Computed values

| crystal | symmetry | case | theory | remark | result |
|---|---|---|---|---|---|
| BaMg2AgZn | I4mm | - | r²SCAN | - | R(450 nm) 74 %; R(550 nm) 69 %; R(633 nm) 63 %; R(650 nm) 65 % |
| K2Na3TlBr6 | C2/m | - | r²SCAN shifted to the HSE06 gap with spin–orbit coupling | - | n(0) 1.78; electronic dielectric constant 3.16; real refractive index (589 nm) 1.82; static electronic birefringence 0.028; birefringence at 589 nm 0.033; V-number 23 |
| ScSb3S6 | P21/m | p-type carriers | HSE06 with spin–orbit coupling | - | thermopower S with 1e+18 carriers/cm³ at room temperature 528 μV K⁻¹; thermopower S with 1e+19 carriers/cm³ at room temperature 330 μV K⁻¹; thermopower S with 1e+20 carriers/cm³ at room temperature 146 μV K⁻¹; thermopower S with 1e+21 carriers/cm³ at room temperature 10 μV K⁻¹ |
| Ti5Sn3 | P63/mcm | - | r²SCAN | - | F_vib(50 K) 34 meV atom⁻¹; F_vib(100 K) 30 meV atom⁻¹; F_vib(200 K) 13 meV atom⁻¹; F_vib(298 K) -14 meV atom⁻¹; F_vib(600 K) -142 meV atom⁻¹; F_vib(1000 K) -370 meV atom⁻¹ |
| Cs2ReO3Cl3 | Pnma | - | r²SCAN+rVV10 | - | elastic stiffness C44 7.0 GPa; elastic stiffness C55 10.7 GPa; elastic stiffness C66 7.3 GPa |
| SrFeSn2Ge | I4mm | - | GGA-PBEsol | - | electronic DOS in a window of about ±0.2 eV centered on the Fermi energy 0.808 states/eV per atom; degree of spin polarisation around EF -29.01 %; isotropic shear modulus μ (Hill approximation) 25.74 GPa; Hill Young's modulus EH 68.15 GPa; elastic stiffness coefficient c11 89.68 GPa; elastic stiffness coefficient c12 49.12 GPa |
| Cu2CdSiTe4(110)/RbHoS2(10-14) stack | - | - | r²SCAN+rVV10 with HSE06 band edges | 4f levels left out | VBM of Cu2CdSiTe4 relative to RbHoS2 0.384 eV; CBM of Cu2CdSiTe4 relative to RbHoS2 -1.63 eV |
| CrGeS3 | P21/m | absolute temperature 600 K | r²SCAN+rVV10 | - | cubic force at classical thermal amplitudes (% of harmonic) 24; 100 × τ_4ph⁻¹/τ_total⁻¹ for heat-carrying modes 20; 100 × κC/(κP + κC) 5 |